r2SCAN meta-GGA predicts that the PdCu3/InAs (001) metal-semiconductor junction has an interfacial energy γ of 0.67 J/m². r2SCAN meta-GGA predicts that Cs2Pd2PtSe4 (space group Fmmm) has a static dielectric constant ε0 of 9.4. r2SCAN meta-GGA gives cubic GaSi23 (1 1 1) (space group Pm-3n) (terminated by Si over Ga and 3 Si) an electron work function of 4.86 eV. r2SCAN meta-GGA gives trigonal scandium oxysulphide (space group P-3m1) a wavenumber of the most intense infrared band of 409 cm⁻¹, an IIR of the strongest band of 2774 km/mol, a total integrated IR intensity of 5230 km/mol and a highest polar longitudinal optical phonon frequency of 627 cm⁻¹. r2SCAN meta-GGA gives orthorhombic-I hafnium(IV) oxide a S11 at 0 K of 2.91 1/TPa, a S22 at 0 K of 3.23 1/TPa, a S33 at 0 K of 2.71 1/TPa, a S12 at 0 K of -0.75 1/TPa, a S13 at 0 K of -0.59 1/TPa and a S23 at 0 K of -0.96 1/TPa. r²SCAN with HSE06 band edges predicts that the a-Al2O3/largely disordered BaOs interface, interfacial oxygen 2 nm⁻² (remark: a learned potential made the glass; doubtful) has a p-type SBH of 5.274 eV. r2SCAN meta-GGA gives tetragonal SrC2 (space group I4/mmm) a density ρ of 3.24 g/cm3, a decomposition energy ΔEd (compound minus competing phases) of 11 meV per atom and an energy of cohesion of 5.81 eV/atom. When it is measured, the density is 3.19 g/cm³ (pycnometry). r2SCAN meta-GGA gives monoclinic Sr6MgRu2O12 (space group C2/m) an rms displacement of Ru along the a axis at 298 K of 0.052 Å, a Ru rms displacement from equilibrium along b, ⟨u_b²⟩^(1/2), at 298 K of 0.052 Å, a 298 K rms displacement ⟨u_c²⟩^(1/2) of ruthenium atoms of 0.059 Å, an rms displacement of O along the a axis at 298 K of 0.092 Å, an O rms displacement from equilibrium along b, ⟨u_b²⟩^(1/2), at 298 K of 0.094 Å and a 298 K rms displacement ⟨u_c²⟩^(1/2) of oxygen atoms of 0.087 Å. PBEsol+DMFT predicts that rhombohedral Fe2Co3 (0001) (space group R-3m) (thickness t = 8.1 Å) has a max. long-lived d moment (PM state) of 2.406 μ_B and a largest instantaneous d-shell moment m_inst of 2.678 μ_B. r2SCAN meta-GGA predicts that tetragonal Sb2O(SO4)2 (0 0 1) (space group P4_12_12) has a surface ionization energy of 7.23 eV. r²SCAN+rVV10 predicts that Li2InGaSe4 (space group I-4) has an in-plane (ab) hole effective mass of 0.99 m0 and a hole effective mass along [001] of 0.80 m0. HSE06 hybrid DFT gives the Cd self-interstitial in CsNiCl3-type cesium cadmium tribromide (remark: further charges may be stable) a (+/2+) level relative to the valence band maximum of 2.39 eV, a (+/2+) level's depth below the conduction band minimum of 1.73 eV, a (0/+) level relative to the valence band maximum of 2.64 eV and a (0/+) level's depth below the conduction band minimum of 1.48 eV. r²SCAN with HSE06 band edges predicts that the Pt interstitial in tetragonal zirconium(IV) oxide (remark: further charges may be stable) has a (4+/5+) level relative to the valence band maximum of 1.25 eV, a (4+/5+) level's depth below the conduction band minimum of 4.46 eV, a (2+/4+) level relative to the valence band maximum of 2.53 eV, a (2+/4+) level's depth below the conduction band minimum of 3.17 eV, a (0/2+) level relative to the valence band maximum of 3.40 eV and a (0/2+) level's depth below the conduction band minimum of 2.31 eV. r2SCAN meta-GGA gives SbP2O6F (space group C2/c) a r2SCAN band gap without spin-orbit coupling of 4.52 eV. DFT (PBEsol) predicts that orthorhombic dichromium carbide (space group Pbcn) has a bulk elastic modulus of 305 GPa. r²SCAN + SOC predicts that cubic CuNbF6 (space group Fm-3m) (remark: The undoped crystal's own electrons and holes change the coefficient by 10 μV/K or more up to 10¹⁹ per cm³ at 600 K and up to 10²⁰ at 900 K, and the second set's often at heavier doping and lower temperature too. Those values hang on the gap, and on giving electrons and holes the same relaxation time. r2SCAN usually makes a gap too narrow. HSE06 gives these bands a gap of 1.89 eV) has a 300 K conductivity-to-relaxation-time ratio (undoped) of 6.7e-05 ×10¹⁸ per Ω m s, a 600 K conductivity-to-relaxation-time ratio (undoped) of 0.062 ×10¹⁸ per Ω m s and a 900 K conductivity-to-relaxation-time ratio (undoped) of 0.57 ×10¹⁸ per Ω m s. r2SCAN meta-GGA predicts that orthorhombic BeGeN2 (1 2 0) (space group Pna2_1) has a surface ionization energy of 5.49 eV. HSE06 hybrid DFT predicts that tetragonal Ba4Hf3ZrO12 (space group P4/mmm) has a calculated Eg of 4.85 eV. r²SCAN+rVV10 predicts that orthorhombic tin(II) oxide (1 3 0) (space group Pmn2_1) (terminated by O (out of SnO) over Sn (out of SnO) and SnO) has a vertical relaxation of surface oxygen (negative towards the centre of the slab) of -0.49 Å. r²SCAN+rVV10 predicts that an antiperovskite Ti3AlN (110)/tetragonal HfO2 (100) stack, coincidence cell 2 has a shortest interfacial contact distance of 1.97 Å and an interfacial dipole of 0.911 eV. r2SCAN meta-GGA gives orthorhombic YNi5Ge2 (space group Immm) an Y 4d projected DOS at the Fermi level (states/eV per Y atom) of 0.34, a Ni 3d projected DOS at the Fermi level (states/eV per Ni atom) of 0.67, a Ge 4s projected DOS at the Fermi level (states/eV per Ge atom) of 0.018 and a Ge 4p projected DOS at the Fermi level (states/eV per Ge atom) of 0.33. r²SCAN+U gives monoclinic iron(IV) fluoride (space group C2/c) (temperature: 300) (remark: without scattering by spins) a r2SCAN+U Boltzmann-transport lattice thermal conductivity κl along the highest-κ direction at 300 K of 1.97 W/m·K, a κl,avg (300 K, isotopically pure, BTE, r²SCAN+U) of 1.47 W/m·K, a BTE-calculated LTC along the a axis at 300 K using r2SCAN+U of 1.88 W/m·K, a κ_lat,b (300 K, BTE, r²SCAN+U) of 0.65 W/m·K and a κph ∥ c (300 K, BTE, r2SCAN with Hubbard U) of 1.89 W/m·K. r2SCAN meta-GGA gives tetragonal ScHf3As4 (space group I4/mmm) a (ρλ)_max (worst transport axis) of 25.5 ×10⁻¹⁶ Ω m². r²SCAN+rVV10 predicts that P42/mnm MgF2(110) on F-43m LiAlGe(110) has a separation work of 0.482 J/m², a shortest interfacial contact distance of 1.82 Å and an interfacial dipole of 0.119 eV.